Computed values

When Co5Ir2Pt3 (space group #156) (+0.75% (0001) biaxial strain) is calculated with DFT (PBEsol) (remark: doubtful), the total energy per atom referenced to zero strain is 2.071 meV/atom.
We ran DFT (PBEsol) on Ta3N5 (tantalum(V) nitride) (space group #63) (under uniaxial strain of +3% in the [100] direction) and found that its total energy per atom referenced to zero strain is 9.425 meV/atom and its σ (uniaxial, tension positive) is 8.192 GPa.
When Ga2AsSb (space group #8) (+3% strain along [100], no Poisson relaxation) is calculated with DFT-LDA, the total energy per atom referenced to zero strain is 8.351 meV/atom and the σ (uniaxial, tension positive) is 3.529 GPa.
When Pb5Se4Te (space group #166) (-1% (0001) biaxial strain) is calculated with DFT (r2SCAN), the total energy per atom referenced to zero strain is 1.390 meV/atom and the mean in-plane stress σ_∥ (positive = tensile) is -0.737 GPa.
We ran non-SCC DFTB (tight binding) on SiO2 (space group P212121) (+1% biaxial strain in the (001) plane, other dimensions held) and found that its total energy per atom referenced to zero strain is 0.368 meV/atom and its mean in-plane stress σ_∥ (positive = tensile) is 0.447 GPa.
We ran MACE-MPA-0 (machine-learned potential) on InGa2N2As (space group Imm2) (+1.5% biaxial strain in the (001) plane, other dimensions held) (remark: doubtful: it relaxed to a cell whose proportions differ from the given one's by over 8%) and found that its total energy per atom referenced to zero strain is 3.826 meV/atom and its mean in-plane stress σ_∥ (positive = tensile) is 2.443 GPa.
When LN-type zinc metatitanate (under uniaxial strain of -1.5% in the [0001] direction) is calculated with r2SCAN+D3(BJ)-ATM, the total energy per atom referenced to zero strain is 1.546 meV/atom and the σ (uniaxial, tension positive) is -3.241 GPa.
We ran DFT (PBEsol) on NbHfLaO6 (space group #163) (+1% (0001) biaxial strain) and found that its total energy per atom referenced to zero strain is 2.516 meV/atom and its mean in-plane stress σ_∥ (positive = tensile) is 2.843 GPa.
We ran DFT (PBEsol) on Zn4CaSe4Te (space group #44) (applied [100]–[010] shear of +1.5%) and found that its total energy per atom referenced to zero strain is 0.196 meV/atom and its stress in shear is 0.164 GPa.
When Ga3InP2Sb2 (space group #35) (under uniaxial strain of +1.5% in the [100] direction) is calculated with DFT (r2SCAN), the total energy per atom referenced to zero strain is 1.624 meV/atom and the σ (uniaxial, tension positive) is 1.393 GPa.
When Ba3Lu4O9 (space group R32) (+3.6% shear strain between [11-20] and [1-100]) is calculated with PET-OMAD-S+D3(BJ) (machine-learned potential), the total energy per atom referenced to zero strain is 1.380 meV/atom and the stress in shear is 1.392 GPa.
We ran SevenNet-0+D3(BJ) (machine-learned potential) on Cs2UO2Cl4 (cesium uranyl chloride) (space group #12) (+1.5% (001) biaxial strain) and found that its total energy per atom referenced to zero strain is 0.873 meV/atom and its mean in-plane stress σ_∥ (positive = tensile) is 0.308 GPa.